crystal; symmetry; method; result
Ni2PdRhGe2; #99; MS1; cell volume (Z = 1) 77.71 Å³
FeY2C2; #12; DFT-r2SCAN; "cell volume 320.2 Å³; number of formula units Z 4"
Rh2W; #71; DFT-HSE06; cell volume (6 atoms) 84.93 Å³
BiNa2K4As; #187; r2SCAN+rVV10; cell volume (Z = 1) 281.3 Å³
BiHf6Mg29N4; #10; DFT-r2SCAN; cell volume (Z = 2) 1647 Å³
SrAuSb; I41md; r2SCAN+rVV10; cell volume (Z = 4) 340.0 Å³
CdTa2F12; P-1; r2SCAN+rVV10; "cell volume 210.8 Å³; number of formula units Z 1; volume per atom 14.05 Å³"
GaFe3N; #221; DFT-r2SCAN; "cell volume (5 atoms) 50.45 Å³; volume per atom 10.09 Å³"
ordered Ga0.5Al0.5As0.5Sb0.5; #25; SevenNet-0 (machine-learned potential); "cell volume 106.9 Å³; number of atoms in the cell 4"
Rh5WMo2; #38; rev-vdW-DF2; "cell volume (Z = 2) 230.9 Å³; volume per atom 14.43 Å³"
La2Ba3Sb4; #62; DFT-r2SCAN; "cell volume 1368 Å³; number of atoms in the cell 36; volume per atom 37.99 Å³"
fcc cobalt; -; DFT-PBEsol; "cell volume 41.71 Å³; number of atoms in the cell 4"
rock salt zinc sulphide; -; DFT-r2SCAN; "cell volume 129.8 Å³; number of formula units Z 4"
SnZrBa2O6; #225; rigid-ion Morse (force field); "cell volume 575.8 Å³; number of atoms in the cell 40; volume per atom 14.40 Å³"
molybdenum (Mo); -; DFT-PBE; "cell volume (2 atoms) 31.54 Å³; volume per atom 15.77 Å³"
MoTiN2; #44; DFT-PBE; "cell volume (Z = 2) 79.08 Å³; volume per atom 9.886 Å³"